Calculated properties

Calculations on Mn2Ca3O6 [#139] with r2SCAN+U yield a total magnetic moment of 0.00 μB/formula unit.
With r2SCAN, we obtain for Ga2Te3 [#9] a magnetic moment of 0.00 μB per formula unit.
With r2SCAN, we obtain for Cs2NiAs2 [I4/mmm] (remark: the magnetic order is undecided) a total spin moment per formula unit of 0.00 μB.
Calculations on MgB6 [#221] with r2SCAN yield a magnetic moment of 0.00 μB per formula unit.